DFT results

formula; space group; system; theory; remark; result
tetragonal Al2CuTi3; No. 123; -; DFT-HSE06; -; E_form -0.29 eV atom⁻¹
MgHgCd2Se4; I-42m; In on Cd's site, in the growth that favours it most; r²SCAN+rVV10 with HSE06 band edges; further charges may be stable; formation energy with the Fermi level at midgap -0.34 eV
orthorhombic Ga2Zn10Mg; No. 69; -; DFT-r2SCAN; -; D(EF) 0.25 per eV per atom
tetragonal PtNiTi2; No. 123; -; DFT-r2SCAN; -; largest sphere-integrated spin magnetic moment 0.53 μB
monoclinic Fe2Ca11N10; No. 8; -; DFT-r2SCAN; -; "bulk modulus divided by modulus of rigidity 1.92; longitudinal sound velocity 5.88 km s⁻¹; speed of sound (transverse waves) 3.26 km s⁻¹; average sound velocity 3.63 km s⁻¹; ΘD 417 K; κL,min 1.0 W m-1 K-1"
Cu5Pt6Sb; -; (001)-cut slab, about 12 Å thick (on the ordered crystal's own axes), with Ag for the outermost Cu; HSE12; -; computed VBM–CBM gap 0.00 eV
BaSrAuN; Cmcm; -; r²SCAN+rVV10; -; bulk modulus 49 GPa
hexagonal InMg2AsTe2; No. 186; -; r²SCAN+rVV10; -; bulk modulus 44 GPa
LuCu6O8; Fm-3m; -; DFT-r2SCAN; -; magnetic moment per atom 0.06 μ_B/atom
trigonal CoSrO6Cl; No. 149; -; DFT-r2SCAN; without LO-TO splitting; highest optical phonon frequency at Γ 754 cm-1
V2SiO5; I41/amd; -; DFT-r2SCAN; -; E_form -2.80 eV atom⁻¹
orthorhombic EuI2; No. 62; -; r²SCAN+rVV10; -; "per-axis rms displacement of Eu atoms from equilibrium at 0 K 0.043 angstrom; per-axis rms displacement of I atoms from equilibrium at 0 K 0.046 angstrom"
orthorhombic ZrZnSr2S5; No. 36; electrons in the conduction band; r²SCAN + SOC; -; "Seebeck coefficient at 300 K and a carrier concentration of 1e+18 cm⁻³ -514 μV/K; Seebeck coefficient at 300 K and a carrier concentration of 1e+19 cm⁻³ -318 μV/K; Seebeck coefficient at 300 K and a carrier concentration of 1e+20 cm⁻³ -134 μV/K; Seebeck coefficient at 300 K and a carrier concentration of 1e+21 cm⁻³ -22 μV/K"
trigonal V2YbK2RbO8; No. 164; -; DFT-r2SCAN; -; effective mass of holes in the a–b plane 12 m_0
HgBeS2; I-42d; electrons; r²SCAN + SOC; -; "maximum S²σ/τ at 300 K 2.0 ×10¹⁰ W/(m K² s); maximum S²σ/τ at 600 K 5.4 ×10¹⁰ W/(m K² s); maximum S²σ/τ at 900 K 13 ×10¹⁰ W/(m K² s)"
ZnAl3; R-3m; -; DFT-r2SCAN; metallic, and in good metals electrons carry most of the heat; "κel at 300 K from the Wiedemann–Franz relation 190 W m-1 K-1; bulk modulus divided by modulus of rigidity 2.37; longitudinal sound velocity 6.07 km s⁻¹; speed of sound (transverse waves) 3.16 km s⁻¹; average sound velocity 3.53 km s⁻¹; ΘD 421 K; κL,min 1.1 W m-1 K-1"